HSE06+D3(BJ) predicts that CB4Cl6O [R3m] (at 1.5 GPa) has a lowest optical phonon at the zone centre (negative if imaginary) of 37.75 cm⁻¹.
PET-OMAD-S (machine-learned potential) predicts that MgPbSn2S3Se [Pm, #6] has a lowest optical phonon at the zone centre (negative if imaginary) of 34.97 cm⁻¹.
PBEsol gives YbLa2O4I [P4/mmm] a lowest optical phonon at the zone centre (negative if imaginary) of 44.65 cm⁻¹.
PBEsol predicts that Ti5Pd [Cmmm, #65] has a lowest optical phonon at the zone centre (negative if imaginary) of 73.28 cm⁻¹.